First-principles data

| Crystal | Symmetry | Theory | Result |
|---|---|---|---|
| Pt2InSe3 | P-3m1, No. 164 | Boltzmann equation in r²SCAN | relative coherence contribution to the lattice thermal conductivity at 300 K (BTE, r2SCAN) 6.68 %; mean fractional phonon linewidth at T = 300 K from r²SCAN Boltzmann transport calculations 1.55 % |
| Zn3In2Te6 | R3 | Boltzmann equation in r²SCAN | relative coherence contribution to the lattice thermal conductivity at 300 K (BTE, r2SCAN) 2.31 %; ratio of maximum to minimum directional lattice thermal conductivity at 300 K from the Boltzmann transport equation with the r2SCAN functional 1.01; lowest principal lattice thermal conductivity at 300 K from the phonon Boltzmann equation with r2SCAN force constants 3.04 W/(m K); mean fractional phonon linewidth at T = 300 K from r²SCAN Boltzmann transport calculations 1.53 %; average lattice thermal conductivity at 300 K (r2SCAN) 3.06 W/(m K) |
| MgCo2O4 (magnesium cobaltite) | P4122, No. 91 | Boltzmann equation in r²SCAN | relative coherence contribution to the lattice thermal conductivity at 300 K (BTE, r2SCAN) 1.69 %; mean fractional phonon linewidth at T = 300 K from r²SCAN Boltzmann transport calculations 0.58 % |
| CoBO3 | Pbca, No. 61 | Boltzmann equation in r²SCAN | relative coherence contribution to the lattice thermal conductivity at 300 K (BTE, r2SCAN) 1.00 %; mean fractional phonon linewidth at T = 300 K from r²SCAN Boltzmann transport calculations 0.40 % |
| LiNbO3-type zinc metastannate | R3c, No. 161 | Boltzmann equation in r²SCAN | relative coherence contribution to the lattice thermal conductivity at 300 K (BTE, r2SCAN) 5.00 %; ratio of maximum to minimum directional lattice thermal conductivity at 300 K from the Boltzmann transport equation with the r2SCAN functional 1.14; lowest principal lattice thermal conductivity at 300 K from the phonon Boltzmann equation with r2SCAN force constants 7.70 W/(m K); mean fractional phonon linewidth at T = 300 K from r²SCAN Boltzmann transport calculations 2.30 %; average lattice thermal conductivity at 300 K (r2SCAN) 8.1 W/(m K) |
| NaNiIO6 | P312, No. 149 | Boltzmann equation in r²SCAN | relative coherence contribution to the lattice thermal conductivity at 300 K (BTE, r2SCAN) 1.26 %; ratio of maximum to minimum directional lattice thermal conductivity at 300 K from the Boltzmann transport equation with the r2SCAN functional 11.73; lowest principal lattice thermal conductivity at 300 K from the phonon Boltzmann equation with r2SCAN force constants 1.60 W/(m K); mean fractional phonon linewidth at T = 300 K from r²SCAN Boltzmann transport calculations 1.05 %; lattice thermal conductivity (κ_xx + κ_yy + κ_zz)/3 at 300 K (r2SCAN, BTE) 13.05 W/(m K); mean phonon thermal conductivity κ_ph at 300 K and 20 nm grain size calculated with the r2SCAN functional 4.72 W/(m K) |
| CdZnSeS | R3m, No. 160 | Boltzmann equation in r²SCAN+rVV10 | relative coherence contribution to the lattice thermal conductivity at 300 K (BTE, r2SCAN) 1.59 %; ratio of maximum to minimum directional lattice thermal conductivity at 300 K from the Boltzmann transport equation with the r2SCAN functional 1.08; lowest principal lattice thermal conductivity at 300 K from the phonon Boltzmann equation with r2SCAN force constants 5.03 W/(m K); mean fractional phonon linewidth at T = 300 K from r²SCAN Boltzmann transport calculations 3.09 %; lattice thermal conductivity (κ_xx + κ_yy + κ_zz)/3 at 300 K (r2SCAN, BTE) 5.17 W/(m K) |
| CuZnAuSiTe4 | I-4, No. 82 | Boltzmann equation in r²SCAN+rVV10 | relative coherence contribution to the lattice thermal conductivity at 300 K (BTE, r2SCAN) 9.02 %; ratio of maximum to minimum directional lattice thermal conductivity at 300 K from the Boltzmann transport equation with the r2SCAN functional 1.36; lowest principal lattice thermal conductivity at 300 K from the phonon Boltzmann equation with r2SCAN force constants 0.81 W/(m K); mean fractional phonon linewidth at T = 300 K from r²SCAN Boltzmann transport calculations 3.61 %; lattice thermal conductivity (κ_xx + κ_yy + κ_zz)/3 at 300 K (r2SCAN, BTE) 1.00 W/(m K) |
| Y3BiO6 | R-3 | Boltzmann equation in r²SCAN | relative coherence contribution to the lattice thermal conductivity at 300 K (BTE, r2SCAN) 21.11 %; ratio of maximum to minimum directional lattice thermal conductivity at 300 K from the Boltzmann transport equation with the r2SCAN functional 1.08; lowest principal lattice thermal conductivity at 300 K from the phonon Boltzmann equation with r2SCAN force constants 3.08 W/(m K); mean fractional phonon linewidth at T = 300 K from r²SCAN Boltzmann transport calculations 3.89 %; average lattice thermal conductivity at 300 K (r2SCAN) 3.16 W/(m K) |
| SrZn2(AsO4)2 | P21/c | Boltzmann equation in r²SCAN | relative coherence contribution to the lattice thermal conductivity at 300 K (BTE, r2SCAN) 29.39 %; ratio of maximum to minimum directional lattice thermal conductivity at 300 K from the Boltzmann transport equation with the r2SCAN functional 1.51; mean fractional phonon linewidth at T = 300 K from r²SCAN Boltzmann transport calculations 3.65 % |
| kesterite AgCuZnSnSe4 | - | Boltzmann equation in r²SCAN+rVV10 | relative coherence contribution to the lattice thermal conductivity at 300 K (BTE, r2SCAN) 5.92 %; ratio of maximum to minimum directional lattice thermal conductivity at 300 K from the Boltzmann transport equation with the r2SCAN functional 1.03; lowest principal lattice thermal conductivity at 300 K from the phonon Boltzmann equation with r2SCAN force constants 1.84 W/(m K); mean relative phonon linewidth at 300 K (dispersion-corrected r2SCAN) 4.6 %; lattice thermal conductivity (κ_xx + κ_yy + κ_zz)/3 at 300 K (r2SCAN, BTE) 1.88 W/(m K) |
| Rb2ZrTe3 | P21/c, No. 14 | Boltzmann equation in r²SCAN+rVV10 | relative coherence contribution to the lattice thermal conductivity at 300 K (BTE, r2SCAN) 34.96 %; ratio of maximum to minimum directional lattice thermal conductivity at 300 K from the Boltzmann transport equation with the r2SCAN functional 2.52; lowest principal lattice thermal conductivity at 300 K from the phonon Boltzmann equation with r2SCAN force constants 0.24 W/(m K); mean fractional phonon linewidth at T = 300 K from r²SCAN Boltzmann transport calculations 6.27 %; lattice thermal conductivity (κ_xx + κ_yy + κ_zz)/3 at 300 K (r2SCAN, BTE) 0.38 W/(m K); r²SCAN+rVV10 κ_l,avg at T = 300 K and grain size d = 20 nm 0.322 W/(m K) |